{"formula": "film of CeO₂(111) [Fm3̄m] on Bi₂Te₂Se(0001) [R3̄m]", "xc": "r2SCAN+rVV10", "work of separation [J/m²]": 0.29, "shortest distance across [Å]": 3.08, "interface dipole [eV]": 0.05}
{"formula": "Ti₂ZrScP₂", "sg": "I4mm", "xc": "r2SCAN meta-GGA", "volume [Å³/atom]": 16.6}
{"formula": "Mn₄NaGe₂", "sg": "P4/nmm", "xc": "r2SCAN meta-GGA", "density [g/cm³]": 5.49, "energy above competing phases [meV/atom]": 2, "cohesive energy [eV/atom]": 3.27, "states at Fermi level [per eV per atom]": 0.53}
{"formula": "Zn₂Fe₅Cr", "sg": "I4/mmm", "xc": "DFT (PBEsol)", "remark": "doubtful", "lowest optical phonon at the zone centre (negative if imaginary) [cm⁻¹]": 151.5}
{"formula": "C₁₅H₁₀BrClO₃S", "sg": "P1̄", "xc": "r2SCAN+rVV10", "distance to the next valence band [eV]": 0.18}
{"formula": "amorphous 57ZrO₂-26SiO₂-17HfO₂ (mol%)", "xc": "r2SCAN+rVV10", "remark": "a learned potential made the glass; this method failed its lab check; its conductivities tend to be low", "Allen-Feldman thermal conductivity (600 K) [W/(m K)]": 1.01}
{"formula": "LaOI/MoSi₂N₄ van der Waals heterostructure", "xc": "HSE06 with r2SCAN's spin-orbit shift", "theoretical lower sheet's gap [eV]": 2.40, "theoretical upper sheet's gap [eV]": 4.50}
{"formula": "CoCs₂F₆", "sg": "Fm3̄m", "xc": "r2SCAN+U", "quadrupole coupling size (Co) [MHz]": 147, "highest NQR line (Co) [MHz]": 31.6, "field gradient Vzz (F) [×10²¹ V/m²]": 17.9, "field gradient's asymmetry (F)": 0.15}
{"formula": "Ge(100) [Fd3̄m] deposited on SrTiO₃(100) [Pm3̄m]", "xc": "r2SCAN+rVV10 with HSE06 band edges", "valence offset (film less substrate) [eV]": 3.39, "conduction offset (film less substrate) [eV]": 0.722}
{"formula": "Ca3Pt2As3", "sg": "Cmcm", "xc": "r2SCAN meta-GGA", "interband ε2 (0.5 eV)": 15, "interband ε2 (0.75 eV)": 15, "interband ε2 (1 eV)": 9.9, "interband ε2 (1.25 eV)": 9.3, "interband ε2 (1.5 eV)": 13, "interband ε2 (2 eV)": 14}
{"formula": "Bi₃Se₅O₁₄F", "sg": "P2₁", "xc": "r2SCAN meta-GGA", "elastic constant (C44) [GPa]": 25.2, "elastic constant (C55) [GPa]": 17.1, "elastic constant (C66) [GPa]": 20.7, "elastic constant (C15) [GPa]": -1.9, "elastic constant (C25) [GPa]": -4.2, "elastic constant (C35) [GPa]": 1.4}
{"formula": "AgRb₂CsF₆", "sg": "P2₁/c", "xc": "r2SCAN meta-GGA", "field gradient Vzz (Cs) [×10²¹ V/m²]": -6.75, "field gradient's asymmetry (Cs)": 0.45, "quadrupole coupling size (Cs) [MHz]": 0.560, "highest NQR line (Cs) [MHz]": 0.117, "field gradient Vzz (Rb) [×10²¹ V/m²]": 3.41, "field gradient's asymmetry (Rb)": 0.82}
{"formula": "Cu₂CoSc₃", "sg": "P4/mmm", "xc": "r2SCAN meta-GGA", "elastic constant (C11) [GPa]": 160, "elastic constant (C12) [GPa]": 60.5, "elastic constant (C13) [GPa]": 67.1, "elastic constant (C33) [GPa]": 160, "elastic constant (C44) [GPa]": 52.2, "elastic constant (C66) [GPa]": 53.7}
{"formula": "FeLiCs₂H₆", "sg": "P3̄m1", "xc": "r2SCAN meta-GGA", "quadrupole coupling size (Li) [MHz]": 0.310, "highest NQR line (Li) [MHz]": 0.155, "field gradient Vzz (Fe) [×10²¹ V/m²]": -12.4, "field gradient's asymmetry (Fe)": 0.26, "field gradient Vzz (H) [×10²¹ V/m²]": 0.84, "field gradient's asymmetry (H)": 0.25}
{"formula": "Cs2CaEuSb2", "sg": "P-4m2", "xc": "r2SCAN+rVV10", "field gradient Vzz (Cs) [×10²¹ V/m²]": 0.58, "field gradient's asymmetry (Cs)": 0.66, "quadrupole coupling size (Cs) [MHz]": 0.048, "highest NQR line (Cs) [MHz]": 0.010, "field gradient Vzz (Ca) [×10²¹ V/m²]": 1.72, "field gradient's asymmetry (Ca)": 0.00}
{"formula": "SnAg₂SrSe₂S₂", "sg": "C2", "xc": "r2SCAN+rVV10", "elastic constant (C11) [GPa]": 59.2, "elastic constant (C12) [GPa]": 39.0, "elastic constant (C13) [GPa]": 25.6, "elastic constant (C22) [GPa]": 97.0, "elastic constant (C23) [GPa]": 33.5, "elastic constant (C33) [GPa]": 51.6}
{"formula": "Sc2SeO6", "sg": "P321", "case": "at 600 K", "xc": "r2SCAN meta-GGA", "frequency below which heat is carried in 100 nm grains (50%) [cm-1]": 77, "frequency below which heat is carried in 100 nm grains (90%) [cm-1]": 232}
{"formula": "Ba4AgAuO6", "sg": "Cmcm", "case": "Ag on Ba's site, site 8e at 0.35 0 0", "xc": "DD-RSH-CAM", "transition level above valence band (0/-1) [eV]": 0.61, "transition level below conduction band (0/-1) [eV]": 3.34, "transition level above valence band (-1/-3) [eV]": 2.63, "transition level below conduction band (-1/-3) [eV]": 1.31}
{"formula": "Nd2Ru3Ge5", "sg": "Ibam", "xc": "r2SCAN meta-GGA", "mean interband ε2 from 800 to 2500 nm": 29}
{"formula": "Zn₃NiHf₂", "sg": "Pmm2", "xc": "r2SCAN meta-GGA", "mean Bader charge (Hf) [e]": 1.48, "mean Bader charge (Ni) [e]": -1.06, "mean Bader charge (Zn) [e]": -0.63}
{"formula": "Cs5Am2S4ICl8", "sg": "Immm", "xc": "r2SCAN+rVV10 shifted to the HSE06 gap", "refractive index at 589 nm (along a)": 1.59, "refractive index at 589 nm (along b)": 1.98, "refractive index at 589 nm (along c)": 1.44}
{"formula": "La2NiGa4Sn2", "sg": "I4/mmm", "xc": "r2SCAN meta-GGA", "field gradient's asymmetry (Ga)": 0.40, "quadrupole coupling size (Ga) [MHz]": 4.05, "highest NQR line (Ga) [MHz]": 2.08, "field gradient Vzz (Sn) [×10²¹ V/m²]": 3.57, "field gradient's asymmetry (Sn)": 0.00}
{"formula": "PbSr", "sg": "Cmcm", "xc": "r2SCAN meta-GGA", "interband ε2 (3 eV)": 13, "interband ε2 (5 eV)": 4.9}
{"formula": "Zr₄MgSc₃", "sg": "P1̄", "xc": "r2SCAN meta-GGA", "field gradient Vzz (Mg) [×10²¹ V/m²]": 0.91, "field gradient's asymmetry (Mg)": 0.72, "quadrupole coupling size (Mg) [MHz]": 4.37, "highest NQR line (Mg) [MHz]": 1.21}